1. FeRhPd2 (P4mm): r2SCAN E_above_hull 58 meV atom⁻¹, cohesive energy 4.67 eV per atom, N(E$_F$) 0.60 per eV per atom, γ$_{bare}$ 5.68 mJ/(mol K²), crystal density 10.82 g/cm^3
2. NiPdZn$_5$ (#123): r2SCAN E_above_hull 96 meV atom⁻¹, cohesive energy 2.52 eV per atom, N(E$_F$) 0.33 per eV per atom, γ$_{bare}$ 5.53 mJ/(mol K²), crystal density 8.21 g/cm^3
3. Al$_3$As$_2$GaP$_2$ (#25): r2SCAN lowest q = 0 optical phonon frequency ν$_{opt}$ (minus sign if imaginary) 89.60 cm-1, mean linear expansion coefficient α at 300 K 4.154 10⁻⁶/K, Grüneisen coefficient at a temperature of 300 K 0.624, C$_p$ at 300 K 172.56 J/(mol K), entropy at 298.15 K 197.92 J/(mol K)
4. Sr4InP (C2/c): r2SCAN E_above_hull 60 meV atom⁻¹, cohesive energy 2.86 eV per atom, N(E$_F$) 0.22 per eV per atom, γ$_{bare}$ 3.06 mJ/(mol K²), crystal density 3.61 g/cm^3
5. GeNiZr (#62): PBEsol+DMFT at 600 K with a fixed double counting magnetic-ion share of the DMFT DOS at the gap edge where that share is smaller (0 if gapless or if a wide band sets the gap) 0.00 %, electronic heat capacity coefficient by DMFT 1.74 mJ/(mol K²)
6. Al$_2$GeSe (#122): r2SCAN, harmonic edge wavenumber ratio ν$_{high}$/ν$_{low}$ for the first gap in the r2SCAN lattice vibration spectrum (1 in the absence of a gap) 1.22, r2SCAN ZPE 40.5 meV atom⁻¹, harmonic vibrational entropy at 298 K from r2SCAN 116.4 J/(mol K)
7. Cu2Au4Al3 (C2/c): r2SCAN E_above_hull 50 meV atom⁻¹, cohesive energy 3.85 eV per atom, N(E$_F$) 0.27 per eV per atom, γ$_{bare}$ 5.67 mJ/(mol K²), crystal density 11.78 g/cm^3, formation energy with SOC -0.281 eV per atom
8. aluminium thiophosphate (AlPS4) (#112): r2SCAN+rVV10 vib. entropy (50 K) 20.4 J/(mol K), vib. entropy (100 K) 53.4 J/(mol K), vib. entropy (200 K) 110.4 J/(mol K), vib. entropy (298 K) 155.4 J/(mol K), vib. entropy (600 K) 249.0 J/(mol K), vib. entropy (1000 K) 322.8 J/(mol K)